First-principles data

| Compound | Space group | Method | Phonon entropy Sph(50 K) [J/(mol K)] | Phonon entropy Sph(100 K) [J/(mol K)] | Phonon entropy Sph(200 K) [J/(mol K)] | Phonon entropy Sph(298 K) [J/(mol K)] | Phonon entropy Sph(600 K) [J/(mol K)] | Phonon entropy Sph(1000 K) [J/(mol K)] | measured |
|---|---|---|---|---|---|---|---|---|---|
| Ge1 O4 Ti1 | I4̄m2 | DFT-r2SCAN | 2.4 | 15.6 | 52.8 | 90.0 | 175.8 | 247.2 | - |
| Hg3OCl4 | P213 | DFT-r2SCAN | 79.2 | 164.0 | 273.6 | 344.8 | 478.4 | 579.2 | - |
| A15 Mo3Sn | Pm-3n | DFT-r2SCAN | 7.2 | 34.0 | 85.2 | 121.2 | 188.8 | 239.2 | - |
| Gd6IrO12 | R-3 | DFT-r2SCAN | 34 | 118 | 289 | 429 | 722 | 956 | - |
| AgCuF6 | R-3 | DFT-r2SCAN | 12.0 | 48.8 | 125.6 | 187.2 | 314.4 | 413.6 | - |
| gamma′-V₂O₅ | - | DFT-r2SCAN | 11.9 | 37.1 | 90.3 | 135.1 | 235.2 | 317.8 | V2O5 (Pmmn): standard entropy 31.3 cal/(mol K) (298.15 K) |
| YCuMgSe3 | P21/m | DFT-r2SCAN | 24.0 | 78.0 | 162.6 | 218.4 | 320.4 | 396.0 | - |
| Al1 C1 Zr3 | Cmcm | DFT-r2SCAN | 7.0 | 33.5 | 86.5 | 127.0 | 207.0 | 269.5 | - |
| C1 S1 Y2 | R3̄m | DFT-r2SCAN | 5.2 | 25.2 | 67.6 | 100.4 | 165.6 | 215.2 | - |
| Ag3 F12 Sb1 | P1̄ | DFT-r2SCAN | 67 | 170 | 339 | 466 | 720 | 918 | - |
| Mg9 Si5 | P6₃/m | DFT-r2SCAN | 20 | 92 | 253 | 374 | 605 | 780 | - |
| Lu1 O3 Sc1 | P6₃cm | DFT-r2SCAN | 6.0 | 23.0 | 63.0 | 98.0 | 173.5 | 235.0 | - |
| Cd1 Hg1 S2 | P4̄m2 | r2SCAN+rVV10 | 38.8 | 74.0 | 126.4 | 162.4 | 229.6 | 280.0 | - |
| Ge2O3F2 | P-1 | DFT-r2SCAN | 3.5 | 18.9 | 65.8 | 110.6 | 212.1 | 296.1 | - |
| Ca1 Se1 Sr1 Te1 | R3m | r2SCAN+rVV10 | 20.8 | 62.8 | 122.4 | 160.4 | 228.8 | 279.6 | - |
| NaGe2VO6 | C2/c | r2SCAN+U | 9 | 40 | 116 | 182 | 327 | 447 | - |
| As1 Sb1 Sn1 Zn1 | I2₁2₁2₁ | r2SCAN+rVV10 | 24.4 | 61.6 | 118.0 | 155.2 | 223.2 | 274.0 | - |
| Cr1 In1 O6 Sr3 | R3̄c | r2SCAN+U | 14 | 60 | 163 | 245 | 418 | 554 | - |
| Ni3 O6 Pd1 | R3 | r2SCAN+U | 4 | 26 | 91 | 155 | 302 | 422 | - |
| B2 O5 Sr2 | P2₁/c | DFT-r2SCAN | 13.5 | 48.6 | 117.0 | 171.0 | 290.7 | 394.2 | - |
| orthorhombic BiTaO₄ | - | DFT-r2SCAN | 15.0 | 43.2 | 96.6 | 139.2 | 230.4 | 303.6 | BiTaO4 (phase not stated): standard entropy 149.1 J/(mol K) (298.15 K, low-temperature heat capacity) |
| Ni1 O6 Te1 Ti1 | P3̄1c | r2SCAN+U | 7.2 | 31.5 | 92.7 | 149.4 | 279.9 | 388.8 | - |
| Al1 Te2 Y1 | Pm | r2SCAN+rVV10 | 19.2 | 58.0 | 115.2 | 152.4 | 220.4 | 270.8 | - |
| As1 Ge1 Se1 | C2/m | r2SCAN+rVV10 | 15.6 | 40.5 | 80.1 | 107.4 | 157.8 | 195.6 | - |
| As1 Cd1 P1 Sn1 | I2₁2₁2₁ | r2SCAN+rVV10 | 23.6 | 56.8 | 108.4 | 144.4 | 211.2 | 261.6 | - |
| Mg6 Mn1 Ni1 O8 | P4/mmm | r2SCAN+U | 3 | 32 | 139 | 246 | 488 | 682 | - |
| Ca2 Mg1 Mo1 O6 | P2₁/c | DFT-r2SCAN | 7 | 37 | 115 | 183 | 333 | 455 | - |
| K₂MnF₅·H₂O | P2₁/m | r2SCAN+U | 32 | 92 | 197 | 276 | 434 | 560 | - |
| Ba1 Ge1 Se4 Zn1 | Ama2 | r2SCAN+rVV10 | 44.8 | 113.4 | 212.1 | 277.2 | 396.2 | 484.4 | - |
| Ga2AlVO6 | C2/c | r2SCAN+U | 5 | 26 | 88 | 149 | 291 | 411 | - |
| Cl1 Co2 H3 O3 | C2/m | r2SCAN+U | 10.8 | 39.6 | 101.7 | 153.9 | 270.0 | 366.3 | - |
| Ca1 O6 Sc2 Ti1 | R3 | DFT-r2SCAN | 6 | 31 | 104 | 172 | 322 | 444 | - |